First-principles data

Compound & Symmetry & System & Functional & Remark & Result \\
\hline
strontium silver germanide (SrAg$_2$Ge$_2$) & No. 139 & - & r2SCAN & - & absorption cross section per unit volume of a small sphere in water from 400 to 700 nm 17 μm²/μm³; absorption cross section per unit volume of a small sphere in water from 700 to 1350 nm 12 μm²/μm³ \\
ordered Hg$_{0.5}$Cd$_{0.5}$Te & No. 122 & - & r2SCAN with spin–orbit coupling & The undoped crystal's own electrons and holes change the coefficient by 10 μV/K or more up to 10¹⁸ per cm³ at 300 K, up to 10¹⁹ at 600 K and up to 10¹⁹ at 900 K, and the second set's often at heavier doping and lower temperature too. Those values, of which some even have their sign reversed, hang on the gap, and on giving electrons and holes the same relaxation time. r2SCAN usually makes a gap too narrow. HSE06 gives these bands a gap of 0.48 eV & undoped conductivity σ along lattice vector a divided by scattering time τ at 300 K 0.089 ×10¹⁸ per Ω m s; undoped conductivity σ along lattice vector a divided by scattering time τ at 600 K 0.55 ×10¹⁸ per Ω m s; undoped conductivity σ along lattice vector a divided by scattering time τ at 900 K 1.3 ×10¹⁸ per Ω m s; intrinsic electrical conductivity in the c direction divided by the relaxation time at 300 K 0.088 ×10¹⁸ per Ω m s; intrinsic electrical conductivity in the c direction divided by the relaxation time at 600 K 0.54 ×10¹⁸ per Ω m s; intrinsic electrical conductivity in the c direction divided by the relaxation time at 900 K 1.3 ×10¹⁸ per Ω m s \\
rubidium vanadium oxide (Rb$_2$VO$_3$) & No. 64 & temperature: 300 & r2SCAN+U & - & four-phonon contribution to the total scattering rate of heat-carrying phonons at 300 K (BTE, r2SCAN+U) 16.8 %; Λ$_{50}$ (r2SCAN+U phonon BTE, 300 K) 15.8 nm \\
sodium dysprosium thulium telluride (Na$_3$Dy$_2$TmTe$_6$) & No. 12 & - & r2SCAN+rVV10 shifted to the HSE06 gap & 4f levels left out & theoretical onset–gap separation (E$_{onset}$ − E$_{gap}$) 1.13 eV; lowest photon energy with direct absorption coefficient α$_{dir}$ ≥ 10 μm⁻¹ 3.00 eV; linear absorption coefficient (direct transitions, 589 nm) 0.00 per μm; η$_{max}$ of an ideal 0.5 μm thick solar cell (direct transitions only) 3.2 % \\
Y$_3$Fe$_2$Cd intermetallic & No. 123 & - & PBEsol & - & wavenumber of the lowest-lying optical phonon at the Brillouin zone centre (negative if imaginary) 55.94 cm-1 \\
bismuth iridium oxide (Bi$_3$IrO$_7$) & No. 2 & neutral vacancy on the O sublattice, under O-rich conditions, 2i site with fractional coordinates 0.47, 0.36, 0.17 & r2SCAN & - & E$_f$ 1.88 eV \\
P$_2$Te$_4$O$_{13}$ & No. 14 & - & r2SCAN+rVV10 shifted to the HSE06 gap & - & principal refractive index at 589 nm (49° from a) 2.04; n$_b$(589 nm) 2.04; n at 589 nm along the indicatrix axis 21° from the crystallographic c axis 2.10 \\
rubidium gadolinium telluride (RbGdTe$_4$) & No. 125 & substitutional Zr impurity at the Gd site, site fraction 1/4 & HSE06 & doubtful & total spin moment per cell 21.5 μB; highest spin magnetic moment among all atomic sites 6.912 μB \\